Computed values

With DD-PBE0, we obtain for C6F6 in P21/c a calculated bandgap of 7.01 eV. Measurements on C6F6 (fluorographene) find an optical gap of 3.1 eV (fluorinated graphene paper, approximate, optical transmission).
With HSE06, we obtain for Sr2PtHfO6 in P21/c a calculated bandgap of 3.53 eV.